Computed values

DFT (r2SCAN) gives Mg₂Pt₅B [I4mm, no. 107] a worst-axis resistivity scaling figure of merit ρ0 × λ of 18.8 ×10⁻¹⁶ Ω m².

DFT (r2SCAN) gives Ti₃Rh₃Ga₂ [R3m, no. 160] a worst-axis resistivity scaling figure of merit ρ0 × λ of 185 ×10⁻¹⁶ Ω m² and a spin polarization of the current of 64 %.

DFT (r2SCAN) gives Au5Zn [P4/mmm] a worst-axis resistivity scaling figure of merit ρ0 × λ of 10.5 ×10⁻¹⁶ Ω m².

DFT (r2SCAN) gives TiNi₂Pt₈ [C2/m, no. 12] a worst-axis resistivity scaling figure of merit ρ0 × λ of 16.1 ×10⁻¹⁶ Ω m² and a spin polarization of the current of -4 %.

DFT (r2SCAN) gives Ti2NbSi [Cmcm] a worst-axis resistivity scaling figure of merit ρ0 × λ of 23.8 ×10⁻¹⁶ Ω m².

DFT (r2SCAN) gives Zn₃Ga₁₃ [Cm, no. 8] a worst-axis resistivity scaling figure of merit ρ0 × λ of 9.01 ×10⁻¹⁶ Ω m².

DFT (r2SCAN) predicts that Y₄ZrRh₅ [P4/mmm, no. 123] has a worst-axis resistivity scaling figure of merit ρ0 × λ of 19.3 ×10⁻¹⁶ Ω m².

r2SCAN+rVV10 gives AuTe₂I [Pmma, no. 51] a worst-axis resistivity scaling figure of merit ρ0 × λ of 520 ×10⁻¹⁶ Ω m².